First-principles data

Rh3Ni2O8 (space group C2/m, #12) by r2SCAN+U => 11 component of the elastic stiffness tensor in Voigt notation 164 GPa, 12 component of the elastic stiffness tensor in Voigt notation 90.4 GPa, 13 component of the elastic stiffness tensor in Voigt notation 113 GPa, 22 component of the elastic stiffness tensor in Voigt notation 328 GPa, 23 component of the elastic stiffness tensor in Voigt notation 98.8 GPa, 33 component of the elastic stiffness tensor in Voigt notation 270 GPa
RbScTe2 (space group I4/mcm), (201) surface by r2SCAN+rVV10 => surface energy per unit area 0.35 J/m2
InAg2SrF8 (space group P-1, #2) by r²SCAN => magnetic moment per atom 0.08 μ_B/atom
CoZrGe (space group P4/nmm, #129) by r²SCAN => K0 131 GPa